DFT results

Compound; Space group; Case; Theory; Vacuum work function [eV]
MgRh2Zn3; P21/m; (010) surface, 6.0 Å film; PBEsol; 4.51